Calculated properties

Crystal, Space group, Functional, Tuned short-range exact-exchange mixing parameter [%], Spatial spread of the Wannier orbital on which the hybrid functional is tuned [Å²]
Ca2Ga2Se2S3, P-3m1, an optimally tuned hybrid (PBE-based), 35.6, 2.02